Calculated properties

ZrMoC2 (P-6m2) by r2SCAN -> c-axis resistivity–mean free path product 18.69 10⁻¹⁶ Ω m²
NbSiAs (P4/nmm), external pressure of 4 GPa by r2SCAN -> c-axis resistivity–mean free path product 57.31 10⁻¹⁶ Ω m²
Ta2Si (I4/mcm), at 4 GPa by PBEsol -> c-axis resistivity–mean free path product 15.68 10⁻¹⁶ Ω m²
SnAgCu₂ (P-6m2) by PBEsol -> c-axis resistivity–mean free path product 7.705 10⁻¹⁶ Ω m²
C15 ZrZn2 (Fd-3m), -1% uniaxial strain along [001] by PBEsol -> c-axis resistivity–mean free path product 9.943 10⁻¹⁶ Ω m², ΔE vs. the undeformed cell 0.742 meV/atom, stress along the uniaxial loading direction (positive for tension) -1.549 GPa
hexagonal WC by PBEsol -> c-axis resistivity–mean free path product 27.83 10⁻¹⁶ Ω m²
B2 AlCo (Pm-3m), uniaxially strained by +2% along [001] by PBEsol -> c-axis resistivity–mean free path product 12.69 10⁻¹⁶ Ω m², ΔE vs. the undeformed cell 3.231 meV/atom, stress along the uniaxial loading direction (positive for tension) 3.971 GPa
LaSi₂Ge₂ (P-3m1), with the lattice vectors of LaAl₂Ge₂ by r2SCAN -> c-axis resistivity–mean free path product 13.18 10⁻¹⁶ Ω m²
HfNbTiN3 (I4mm) by PBEsol -> c-axis resistivity–mean free path product 22.09 10⁻¹⁶ Ω m²